hexagonal Sr$_{4}$NiPdCu$_{2}$ in P-6m2 was studied in r2SCAN+rVV10, harmonic, at constant volume, where its harmonic heat capacity C$_{V}$ at 298 K (r2SCAN) equals 194.4 J/(mol K).
Within r2SCAN+rVV10, harmonic, at constant volume, rhombohedral Cs$_{2}$Rb$_{3}$AgSb$_{2}$ in R-3m is found to have a harmonic heat capacity C$_{V}$ at 298 K (r2SCAN) of 197.6 J/(mol K).
Within r2SCAN, harmonic, at constant volume, cubic LiTl in Pm-3m (at: M) is found to have a harmonic heat capacity C$_{V}$ at 298 K (r2SCAN) of 46.8 J/(mol K).
trigonal LiIrS$_{2}$ in P-3m1 (element: Li) was studied in r2SCAN+rVV10, harmonic, at constant volume, where its harmonic heat capacity C$_{V}$ at 298 K (r2SCAN) equals 87.2 J/(mol K).